Computed values

Within r²SCAN+rVV10, Ac3SbN2 [Cmcm] is found to have an E_above_hull of 32 meV atom⁻¹, an atomisation energy per atom of 5.35 eV per atom, a ρ$_{calc}$ of 7.74 g/cm3 and a ΔE$_{f}$ with SOC of -1.370 eV per atom.
ordered Ba$_{1.5}$Ca$_{0.5}$GeO$_{3}$ [P$\bar{3}$m1] was studied in r²SCAN, where its E_above_hull equals 0.0 meV atom⁻¹, its atomisation energy per atom equals 5.37 eV per atom and its ρ$_{calc}$ equals 5.40 g/cm3.
Within r²SCAN+rVV10, Cs$_{2}$BaPb$_{2}$S$_{4}$ [C2/m] is found to have an E_above_hull of 8 meV atom⁻¹, an atomisation energy per atom of 3.77 eV per atom, a ρ$_{calc}$ of 5.09 g/cm3 and a ΔE$_{f}$ with SOC of -1.259 eV per atom.
Within r²SCAN, Rb$_{2}$PdC$_{2}$ [P$\bar{3}$m1] is found to have an E_above_hull of 0.0 meV atom⁻¹, an atomisation energy per atom of 4.21 eV per atom and a ρ$_{calc}$ of 3.78 g/cm3.
Within r²SCAN, MnPaSe3 [Cmcm] is found to have an E_above_hull of 0.0 meV atom⁻¹, an atomisation energy per atom of 4.80 eV per atom, a ρ$_{calc}$ of 7.50 g/cm3 and a ΔE$_{f}$ with SOC of -1.362 eV per atom.
Within r²SCAN+U, Ca$_{2}$YMoO$_{6}$ [P2$_{1}$/c] is found to have an E_above_hull of 30 meV atom⁻¹ and a ρ$_{calc}$ of 4.63 g/cm3.
Within r²SCAN+rVV10, C18H26N2O20Yb2 [P-1] is found to have an E_above_hull of 115 meV atom⁻¹, an atomisation energy per atom of 4.90 eV per atom, a ρ$_{calc}$ of 2.39 g/cm3 and a ΔE$_{f}$ with SOC of -0.921 eV per atom.
Within r²SCAN+rVV10, K4SnSiS6 [P1] is found to have an E_above_hull of 7 meV atom⁻¹, an atomisation energy per atom of 3.73 eV per atom, a ρ$_{calc}$ of 2.45 g/cm3 and a ΔE$_{f}$ with SOC of -1.198 eV per atom.
Within r²SCAN+rVV10, C$_{48}$H$_{20}$Cl$_{4}$ [P$\bar{1}$] is found to have an E_above_hull of 167 meV atom⁻¹, an atomisation energy per atom of 5.84 eV per atom and a ρ$_{calc}$ of 1.66 g/cm3.
Cs$_{4}$PtP$_{2}$S$_{8}$ [P$\bar{1}$] was studied in r²SCAN+rVV10, where its E_above_hull equals 0.0 meV atom⁻¹, its atomisation energy per atom equals 3.77 eV per atom, its ρ$_{calc}$ equals 3.85 g/cm3 and its ΔE$_{f}$ with SOC equals -1.035 eV per atom.
MgAl$_{2}$S$_{4}$ (magnesium thioaluminate) [R$\bar{3}$m] was studied in r²SCAN+rVV10, where its E_above_hull equals 38 meV atom⁻¹, its atomisation energy per atom equals 4.46 eV per atom and its ρ$_{calc}$ equals 2.39 g/cm3.
Within r²SCAN, ordered In$_{0.5}$Ga$_{0.5}$F$_{2}$ [C2/c] is found to have an E_above_hull of 0.0 meV atom⁻¹, an atomisation energy per atom of 4.02 eV per atom and a ρ$_{calc}$ of 5.07 g/cm3.
As measured, EuCl3·6H2O (P2/c) has a density of 2.423 g/cm³ (X-ray density). EuCl3·6H2O [P2/c] was studied in r²SCAN+rVV10, where its E_above_hull equals 0.0 meV atom⁻¹, its atomisation energy per atom equals 3.67 eV per atom and its ρ$_{calc}$ equals 2.51 g/cm3.
NaZnP [P4/nmm] was studied in r²SCAN, where its E_above_hull equals 21 meV atom⁻¹, its atomisation energy per atom equals 2.51 eV per atom and its ρ$_{calc}$ equals 3.55 g/cm3.
CaSnGeO5 [C2/c] was studied in r²SCAN, where its E_above_hull equals 0.0 meV atom⁻¹, its atomisation energy per atom equals 5.23 eV per atom, its ρ$_{calc}$ equals 5.03 g/cm3 and its ΔE$_{f}$ with SOC equals -2.298 eV per atom.
Within r²SCAN, K2NiF4-type Rb2MgF4 [I4/mmm] is found to have an E_above_hull of 0.0 meV atom⁻¹, an atomisation energy per atom of 4.33 eV per atom and a ρ$_{calc}$ of 3.98 g/cm3.
ordered K$_{0.5}$Na$_{0.5}$CeBr$_{4}$ [P2/m] was studied in r²SCAN+U, where its E_above_hull equals 52 meV atom⁻¹ and its ρ$_{calc}$ equals 3.64 g/cm3.
Within r²SCAN, Sr2CaO3 [Fddd] is found to have an E_above_hull of 26 meV atom⁻¹, an atomisation energy per atom of 5.40 eV per atom and a ρ$_{calc}$ of 4.55 g/cm3.
Within r²SCAN+rVV10, C$_{12}$H$_{11}$N$_{5}$O$_{2}$S [Pc] is found to have an E_above_hull of 323 meV atom⁻¹, an atomisation energy per atom of 4.90 eV per atom and a ρ$_{calc}$ of 1.57 g/cm3.
Cs2PdI2Cl4 [I4/mmm] was studied in r²SCAN+rVV10, where its E_above_hull equals 0.0 meV atom⁻¹, its atomisation energy per atom equals 2.94 eV per atom, its ρ$_{calc}$ equals 4.43 g/cm3 and its ΔE$_{f}$ with SOC equals -1.363 eV per atom.
Within r²SCAN, AgAsSeO$_{6}$ [P312] is found to have an E_above_hull of 42 meV atom⁻¹, an atomisation energy per atom of 3.58 eV per atom and a ρ$_{calc}$ of 5.50 g/cm3.
Within r²SCAN+rVV10, PbAlBrCl$_{4}$ [C2/m] is found to have an E_above_hull of 56 meV atom⁻¹, an atomisation energy per atom of 3.49 eV per atom, a ρ$_{calc}$ of 3.25 g/cm3 and a ΔE$_{f}$ with SOC of -1.512 eV per atom.
ordered Mg$_{0.25}$Hg$_{0.75}$Cl$_{2}$ [R$\bar{3}$m] was studied in r²SCAN+rVV10, where its E_above_hull equals 32 meV atom⁻¹, its atomisation energy per atom equals 2.37 eV per atom, its ρ$_{calc}$ equals 5.09 g/cm3 and its ΔE$_{f}$ with SOC equals -1.150 eV per atom.
Within r²SCAN+rVV10, C$_{13}$H$_{8}$CuN$_{4}$O$_{6}$ [P$\bar{1}$] is found to have an E_above_hull of 290 meV atom⁻¹, an atomisation energy per atom of 5.26 eV per atom and a ρ$_{calc}$ of 2.03 g/cm3.
Within r²SCAN+rVV10, K$_{2}$PmErTe$_{4}$ [P2/m] (remark: 4f levels left out) is found to have an E_above_hull of 3 meV atom⁻¹, a ρ$_{calc}$ of 5.29 g/cm3 and a ΔE$_{f}$ with SOC of -1.638 eV per atom.
Within r²SCAN+rVV10, TlLaSe2 [P63/mmc] is found to have an E_above_hull of 7 meV atom⁻¹, an atomisation energy per atom of 4.63 eV per atom, a ρ$_{calc}$ of 6.55 g/cm3 and a ΔE$_{f}$ with SOC of -1.601 eV per atom.
In the lab, La2W3O12 (C2/c) shows a density of 6570 kg/m³ and a formation enthalpy of -4540 kJ/mol. Within r²SCAN, La2W3O12 [C2/c] is found to have an E_above_hull of 0.0 meV atom⁻¹, an atomisation energy per atom of 6.74 eV per atom, a ρ$_{calc}$ of 6.56 g/cm3 and a ΔE$_{f}$ with SOC of -2.858 eV per atom.
Within r²SCAN+U, LiMnO(AsO$_{4}$) [P$\bar{1}$] is found to have an E_above_hull of 30 meV atom⁻¹ and a ρ$_{calc}$ of 4.35 g/cm3.
RbSrCrF6 [Imma] was studied in r²SCAN+U, where its E_above_hull equals 26 meV atom⁻¹ and its ρ$_{calc}$ equals 3.79 g/cm3.
Within r²SCAN, Y$_{2}$ZrS$_{5}$ [Pnma] is found to have an E_above_hull of 0.0 meV atom⁻¹, an atomisation energy per atom of 5.77 eV per atom and a ρ$_{calc}$ of 4.36 g/cm3.
Within r²SCAN, AgVS2 [P-6m2] is found to have an E_above_hull of 6 meV atom⁻¹, an atomisation energy per atom of 4.18 eV per atom and a ρ$_{calc}$ of 5.30 g/cm3.
GeIrTe [P2$_{1}$] was studied in r²SCAN, where its E_above_hull equals 97 meV atom⁻¹, its atomisation energy per atom equals 4.78 eV per atom, its ρ$_{calc}$ equals 10.71 g/cm3 and its ΔE$_{f}$ with SOC equals -0.336 eV per atom.